Computed values

Calculations on Sn3Te2Se [No. 71] with r2SCAN+rVV10 yield a number of electrons in occupied 5s states per Sn atom of 1.9, a normalized first moment of the occupied Sn 5s projected density of states about E_F of -6.61 eV, a number of electrons in occupied 5p states per Sn atom of 1.9, a number of electrons in occupied 5s states per Te atom of 1.8, a normalized first moment of the occupied Te 5s projected density of states about E_F of -11.83 eV and a number of electrons in occupied 5p states per Te atom of 4.3.
With HSE06 hybrid DFT, we obtain for MgCd2Sn [No. 123] (lattice parameters set to MgAg2Sn values) (remark: without LO-TO splitting) a highest Γ-point phonon frequency of 231 cm^-1.
Calculations on CoPa2MoO8 [No. 82] with HSE06 hybrid DFT yield a computed E_g of 2.8 eV.
With r2SCAN+rVV10 with HSE06 band edges, we obtain for a Sm-for-Mg substitution in MgBeSn2As4 [No. 82] (under the most favorable growth conditions for the defect) a formation energy E_f of the defect with charge +1 for a Fermi level at the top of the valence band of 1.58 eV, a formation energy E_f of the defect with charge 0 for a Fermi level at the top of the valence band of 2.83 eV and a formation energy E_f of the defect with charge -1 for a Fermi level at the top of the valence band of 4.42 eV.